| Crystal | Functional | Remark | Threshold voltage shift ΔVth [V] | Δt (thickness added to the stack) [Å] | Energy per cation relative to the crystalline oxide [eV] |
|---|---|---|---|---|---|
| amorphous-SiO2/mostly crystalline HfO2 interface with an oxide layer of Na and Zr in a 50:50 ratio | r²SCAN | a learned potential made the glass | -0.966 | 2.120 | -0.503 |
| amorphous-SiO2/mostly crystalline HfO2 interface with an oxide layer of Mg and Sr in a 75:25 ratio | r²SCAN | a learned potential made the glass | -0.595 | 1.719 | -0.273 |
| amorphous-SiO2/mostly crystalline HfO2 interface with an oxide layer of Zr and Y in a 75:25 ratio | r²SCAN | a learned potential made the glass | -0.120 | 2.664 | 0.325 |